Compound  Symmetry  Functional  Result  measured
Y3O3N  No. 221  r2SCAN meta-GGA  density 5.22 g/cm³; energy above competing phases 293 meV/atom; cohesive energy 6.70 eV/atom  -
PaNiC2  P4/nmm  r2SCAN meta-GGA  density 11.22 g/cm³; cohesive energy 6.90 eV/atom; states at Fermi level 0.236 per eV per atom  -
L12 HfAl3  Pm-3m  DFT (PBEsol)  density 6.461 g/cm³; mean distance to the nearest neighbour 2.867 Å; lattice constant a 4.055 Å; mean distance from the Al site to its 12 nearest neighbours 2.867 Å  HfAl3 (I4/mmm): density = 6.31 g/cm³ (X-ray)
MnScO3  No. 14  r2SCAN+U+rVV10  density 4.72 g/cm³  MnScO3 (P63cm): density = 4.35 g/cm³
CoNbTe2  No. 64  DFT (PBE)  density 7.03 g/cm³; energy above competing phases -30 meV/atom; cohesive energy 4.59 eV/atom; states at Fermi level 0.75 per eV per atom  -
tetraarsenic tetrasulfide (As4S4)  No. 15  r2SCAN+D4  density 3.50 g/cm³; energy above competing phases -7 meV/atom  As4S4 (red, monoclinic (realgar), P21/c): density = 3.51 g/cm³
copper(I) iodide (CuI)  No. 166  r2SCAN+D4  density 5.79 g/cm³; energy above competing phases 76 meV/atom  CuI (marshite, F-43m): density = 5.62 g/cm³ (298 K)
Na2SrCdSb2  No. 31  r2SCAN meta-GGA  density 4.60 g/cm³; cohesive energy 2.42 eV/atom  -
LiMnF3  R3c  r2SCAN+U  density 3.60 g/cm³; energy above competing phases 18 meV/atom  -
Ca4PtN3  Amm2  r2SCAN+rVV10  density 4.21 g/cm³; cohesive energy 4.55 eV/atom; states at Fermi level 0.183 per eV per atom  -
B2 ScMg  -  r2SCAN meta-GGA  density 2.47 g/cm³; energy above competing phases -3 meV/atom; cohesive energy 2.91 eV/atom; states at Fermi level 1.01 per eV per atom  -
LaCrTeO6  P-31c  r2SCAN+U  density 5.70 g/cm³; energy above competing phases -32 meV/atom  -
Ti5NbSb2  No. 115  DFT (PBE)  density 6.67 g/cm³; energy above competing phases 3 meV/atom; cohesive energy 5.21 eV/atom; states at Fermi level 1.68 per eV per atom  -
KNaIn2Te4  I-4  r2SCAN+rVV10  density 4.45 g/cm³; energy above competing phases 60 meV/atom; cohesive energy 2.92 eV/atom  -
LaPtGe  No. 109  r2SCAN meta-GGA  density 9.76 g/cm³; cohesive energy 5.70 eV/atom; states at Fermi level 0.57 per eV per atom  -
Rh2TiAl  No. 225  r2SCAN meta-GGA  density 8.31 g/cm³; cohesive energy 5.85 eV/atom; states at Fermi level 0.72 per eV per atom  -
rhombohedral bismuth ferrite  No. 161  r2SCAN+U  density 8.30 g/cm³; energy above competing phases 4 meV/atom  density = 8.37 g/cm³
NaBiTe2  No. 166  r2SCAN+rVV10  density 6.26 g/cm³; energy above competing phases -62 meV/atom; cohesive energy 2.82 eV/atom  -
BiMnRuO6  No. 163  r2SCAN meta-GGA  density 6.99 g/cm³; cohesive energy 4.70 eV/atom  -
Ca(BH4)2  P-42m  r2SCAN meta-GGA  density 1.10 g/cm³; cohesive energy 3.38 eV/atom  Ca(BH4)2 (phase not stated): density = 1.069 g/cm³
Sr2Fe2O5  I4/mmm  r2SCAN+U  density 3.48 g/cm³  -
ZrAl  No. 123  r2SCAN meta-GGA  density 5.10 g/cm³; energy above competing phases 63 meV/atom; cohesive energy 5.12 eV/atom; states at Fermi level 0.68 per eV per atom  ZrAl (Cmcm): density = 5.022 g/cm³ (X-ray density)
HfTi2Te  No. 123  r2SCAN meta-GGA  density 8.72 g/cm³; energy above competing phases 150 meV/atom; cohesive energy 4.79 eV/atom; states at Fermi level 0.64 per eV per atom  -
Mg2CdIn  No. 139  r2SCAN meta-GGA  density 5.23 g/cm³; energy above competing phases 8 meV/atom; cohesive energy 1.83 eV/atom; states at Fermi level 0.35 per eV per atom  -